First-principles data

MgP6Zr5 [C2/m, no. 12] | r2SCAN meta-GGA | Zr 4d orbital occupancy per atom 3.0 | P 3p orbital occupancy per atom 4.0 | E_F-referenced center of mass of the occupied P 3p partial DOS -3.82 eV
GeKScSe3 [P21/m, no. 11] | r²SCAN+rVV10 | electron mass parallel to the b-axis 0.16 mₑ | electron effective mass at 11° from the a axis 1.3 mₑ | m_e* (11° from c*) 6.1 mₑ
As2O6Sr [P-31m, no. 162] | r2SCAN meta-GGA (remark: without LO-TO splitting) | maximum zone-center phonon frequency (no LO-TO splitting) 756 cm⁻¹
kotoite-type B2Mg3O6, C-for-O substitution, on the 4g position, fractional coordinates 0.25, 0.68, 0 | r²SCAN with HSE06 band edges (remark: further charges may be stable) | zero-phonon energy for electron capture at a centre of charge 0 4.20 eV | Franck–Condon shift for electron capture at charge 0 1.17 eV | average phonon energy ⟨ħω⟩ for electron trapping at a defect of charge 0 93 meV | lower bound to the Huang-Rhys S factor for electron capture at a centre in charge state 0 12.6 | emission peak energy for radiative electron capture in charge state 0 3.03 eV
AsS2 [C2, no. 5] | r²SCAN with spin–orbit coupling | intrinsic thermopower along the most conductive direction at 900 K 549 uV/K | S (undoped, second-best conducting axis, 900 K) 579 uV/K | zero-doping Seebeck coefficient at 900 K in the third most conductive principal direction -958 uV/K
Cu2Hf3Zn9 [Immm, no. 71] | r2SCAN meta-GGA | resistivity × MFP, worst axis 21.8 ×10⁻¹⁶ Ω m²
C3Ta2Ti2 [C2/m, no. 12] | GGA-PBEsol (remark: without LO-TO splitting) | maximum zone-center phonon frequency (no LO-TO splitting) 717 cm⁻¹
MgPt5Sc6 [Immm, no. 71] | r2SCAN meta-GGA | plasma frequency ω_p 3.76 eV | square root of the mean-square Fermi velocity 3.85 ×10⁵ m/s | ρλ 14.8 ×10⁻¹⁶ Ω m² | ħω_p,min 3.00 eV | maximum plasma frequency 4.20 eV | ρλ product along the best axis 12.4 ×10⁻¹⁶ Ω m²
LuMo4Na5O16 [I41/a, no. 88] | r2SCAN meta-GGA | shear modulus 24.7 GPa | tensile modulus 64.8 GPa | negative ratio of transverse to axial strain 0.31 | crystallographic density D_x 4.27 g cm⁻³ | inverse volume compressibility 57.8 GPa | elastic anisotropy index Aᵁ 0.23
CaF24Ni8 [Pm-3, no. 200] | r2SCAN meta-GGA | theoretical bandgap energy 0.00 eV
H3Nb2Se6Ta [Cm, no. 8], Cm site ordering, fraction of unlike pairs = 67% | HSE06+D3 | theoretical bandgap energy 2.12 eV
CaRhSrZn [R3m, no. 160] | r²SCAN+rVV10 | single-layer thickness (outermost atoms, center to center) 3.72 angstrom | strain ε of the layer when freed from the bulk 0.8 % | interlayer d-spacing of the bulk 7.49 angstrom | shortest interatomic distance between layers 4.40 angstrom
ordered Nb0.375Ta0.625 [P4/mmm, no. 123] | DFT-LDA | density of states N(E) averaged over approximately E_F ± 0.2 eV 1.409 states/eV per atom
Al5CuTi2 [P4/mmm, no. 123] | r2SCAN meta-GGA | net magnetization 0.00 μB/atom
BaN6 [P21/m, no. 11], Si-for-N substitution, 2e Wyckoff site, (x, y, z) = (0.35, 0.25, 0.89) | HSE06 hybrid DFT | trap level E_t − E_v (3+/2+) 1.29 eV | trap depth E_c − E_t (3+/2+) 3.80 eV | trap level E_t − E_v (2+/1+) 1.96 eV | trap depth E_c − E_t (2+/1+) 3.13 eV | trap level E_t − E_v (1+/0) 2.02 eV | donor ionization energy (1+/0) 3.08 eV
AgF6GaRb2 [Fm-3m, no. 225] | r2SCAN meta-GGA | F_vib(50 K) 37 meV atom⁻¹ | F_vib(100 K) 32 meV atom⁻¹ | F_vib(200 K) 11 meV atom⁻¹ | F_vib(298 K) -19 meV atom⁻¹ | F_vib(600 K) -155 meV atom⁻¹ | F_vib(1000 K) -392 meV atom⁻¹
amorphous indium-arsenic-selenium (9 at.% In, 40 at.% As and 51 at.% Se) | r²SCAN with HSE06's shift (remark: a learned potential made the glass) | index of refraction at 1550 nm 3.026
BrI2Na3 [Immm, no. 71] | HSE06 hybrid DFT | theoretical bandgap energy 4.69 eV
amorphous P-doped SiO2 (21 cation % P) | r2SCAN meta-GGA (remark: a learned potential made the glass) | static dielectric constant 4.180
HfPtRh2 [P4/mmm, no. 123] | r2SCAN meta-GGA | imaginary part of the interband dielectric function at 3 eV 26 | imaginary part of the interband dielectric function at 5 eV 11
Co2TaZr [Cmcm, no. 63] | GGA-PBEsol (remark: the magnetic order is undecided) | net magnetization 0.00 μB/atom
Mg4S3Se2Sn [Imm2, no. 44] | r2SCAN meta-GGA | lowest optical phonon frequency at Γ (imaginary shown as negative) 68.22 cm⁻¹
AuFO [R-3, no. 148] | r2SCAN meta-GGA | √⟨u_c²⟩ of Au at 298 K 0.108 angstrom | rms vibrational amplitude of gold in a direction perpendicular to c at 298 K 0.106 angstrom | √⟨u_c²⟩ of O at 298 K 0.117 angstrom | rms vibrational amplitude of oxygen in a direction perpendicular to c at 298 K 0.114 angstrom | √⟨u_c²⟩ of F at 298 K 0.139 angstrom | rms vibrational amplitude of fluorine in a direction perpendicular to c at 298 K 0.190 angstrom
diamond cubic Si, substitutional S neighboring substitutional Bi | HSE06 hybrid DFT | complex binding energy for p-type limit, E_F = E_v (isolated defects minus complex) -0.09 eV | complex binding energy for E_F = E_v + E_g/2 (isolated defects minus complex) 1.02 eV | complex binding energy for n-type limit, E_F = E_c (isolated defects minus complex) 1.41 eV | complex binding energy for neutral defects (isolated defects minus complex) 1.41 eV